Computed values

Cs₅AtBr₄ in Immm by r²SCAN+rVV10 → energy above the convex hull 52 meV per atom, volumetric mass density 3.99 g/cc, formation enthalpy with spin-orbit coupling -1.895 eV/atom
C₁₂H₂₄N₁₀O₈Zn in P1̄ by HSE06 → calculated band gap 4.20 eV
SrPt₆Ga₁₂ in R3̄m by r2SCAN → color coordinate L* 81, a* coordinate in CIELAB color space 1, b* -1, chroma C* 2
NiRh₆Zn in C2/m by r²SCAN+SOC → orbital magnetic moment of nickel with spins along the b axis 0.053 Bohr magnetons
β-tellurium(VI) oxide, -1.5% uniaxial strain along [0001] by mTASK → calculated minimum direct band gap 2.660 eV
TiVZn in P2₁/m by r2SCAN → C44 75.0 GPa, C55 64.9 GPa, C66 68.1 GPa, C15 -5.7 GPa, C25 28.3 GPa, C35 -25.2 GPa
UAsSe in P4/nmm by PBEsol → E_f -0.90 eV/atom
Nb2OsPtSn2 in I-42d by r²SCAN+SOC → valence-band spin splitting Δv 5 meV, valence-band spin-splitting coefficient α 0.21 eV Å, conduction band spin-splitting energy 0.00 meV
ScInCrCl6 in C2 by r²SCAN+SOC → Cr orbital moment for magnetization along [1 0 −0.71] -0.029 Bohr magnetons
Cs2TlCl5 in I4mm by PBEsol (remark: without LO-TO splitting) → top zone-centre optical mode 274 cm^-1
ordered MgSe₀.₅Te₀.₅ in R3̄m by PBEsol → Debye temperature (elastic) 330.4 K
PrNiC₂ in Amm2 by r2SCAN → absorption cross section per unit volume of a small sphere in water from 400 to 700 nm 15 μm²/μm³, absorption cross section per unit volume of a small sphere in water from 700 to 1350 nm 6.5 μm²/μm³
Rb2NiF6 in Fm-3m by r²SCAN+U → high-frequency dielectric constant 2.24, ε0 − ε∞ 2.33, real part of the refractive index 1.50, birefringence δ 0.000, below-gap reflectance 0.040, optical polarizability 10.4 Å³ per formula unit
MgCrSiO5 in C2/c by r²SCAN+U → calculated Eg^dir 0.53 eV
W(S₀.₆₂₈O₀.₃₇₂)₂ in R3m, chemically disordered alloy by r²SCAN+rVV10 → alloy mixing energy E_mix 53.3 meV per atom, regular-solution interaction parameter 0.343 eV per shared site, volumetric mass density 7.91 g/cc, excess volume relative to Vegard's law 7.8 %
Sr4PdIr2O9 in P1 by r²SCAN+SOC → valence-band spin splitting Δv 29 meV, valence-band spin-splitting coefficient α 0.11 eV Å, conduction band spin-splitting energy 23 meV, spin-splitting coefficient α for conduction electrons 0.12 eV Å
ZnTe₆O₁₃ in R3̄ by r2SCAN → number of electrons in occupied 2p states per O atom 5.0, DOS-weighted average of E − E_VBM over occupied O 2p states -2.91 eV
bismuth pyrotitanate in P3₂, (011̄3) facet by r2SCAN (remark: perhaps lowered by a distortion) → surface formation energy 0.82 J/m2
BaAu₂SnSeS₃ in P1, mobile holes (h⁺) by HSE06+SOC → thermoelectric power at 900 K and a carrier density of 1e+18 cm⁻³ 570 μV K⁻¹, thermoelectric power at 900 K and a carrier density of 1e+19 cm⁻³ 373 μV K⁻¹, thermoelectric power at 900 K and a carrier density of 1e+20 cm⁻³ 184 μV K⁻¹, thermoelectric power at 900 K and a carrier density of 1e+21 cm⁻³ 52 μV K⁻¹
Au6ZnGe2 in C2/m by r2SCAN → average QTAIM atomic volume of Au 20.0 Å^3, average QTAIM atomic volume of Zn 11.9 Å^3, average QTAIM atomic volume of Ge 15.6 Å^3
monoclinic gallia, carbon interstitial defect (Cᵢ) by r²SCAN with HSE06 band edges (remark: further charges may be stable) → luminescence band width at room temperature for capture of a hole by the defect with charge 0 0.77 eV
TbHoZn2As2O2 in P4mm by r2SCAN → m* of holes parallel to the (001) plane 0.28 mₑ, hole effective mass along c 1.8 mₑ
CsCuNiF₅ in Imma by r²SCAN+U → magnetization M 0.12 μ_B/atom
RbRh(PO4)2 in C2/m by r2SCAN → electron effective mass along a 1.6 mₑ, electron effective mass along the b axis 3.6 mₑ
Mg₄Au₃Ge in P4/mmm by r2SCAN → shear modulus of elasticity 24.9 GPa, Young's modulus E 67.7 GPa, transverse contraction ratio 0.36, volumetric mass density 8.83 g/cc, bulk modulus −V(∂P/∂V) 81.0 GPa, elastic anisotropy index Aᵁ 1.6
amorphous Al57Si36Ca7 oxide by r²SCAN+rVV10 (remark: a learned potential made the glass; this method failed its lab check; its conductivities tend to be low) → thermal conductivity at 100 K from Allen-Feldman theory 0.470 W/mK, thermal conductivity at 150 K from Allen-Feldman theory 0.690 W/mK, thermal conductivity at 200 K from Allen-Feldman theory 0.850 W/mK, thermal conductivity at 250 K from Allen-Feldman theory 0.966 W/mK, thermal conductivity at 400 K from Allen-Feldman theory 1.16 W/mK, thermal conductivity at 500 K from Allen-Feldman theory 1.23 W/mK
La₄TaN₅ in I4 by r2SCAN → spectral width of the indefinite-permittivity range 0.00 eV, average interband ε₂ between 800 and 2500 nm 9.1
WSi12As6 in P-1 by r2SCAN → magnetization M 0.00 μ_B/atom
RhPd in R3̄m by r2SCAN → spectral width of the indefinite-permittivity range 0.00 eV, average interband ε₂ between 800 and 2500 nm 86
RbKPuCl6 in Cc by r²SCAN+U → magnetization M 0.44 μ_B/atom
silicon(IV) oxide in P6₃22 by PBEsol → calculated band gap 5.51 eV [observed: SiO2 (amorphous, fused silica): band gap = 8.7 eV]
Tl6TeO12 in R-3, at 300 K by r2SCAN → phononic part of the thermal conductivity for heat flow along the crystallographic a axis 2.9 W/mK, κ_lat (b axis) 2.9 W/mK, κL,c 2.8 W/mK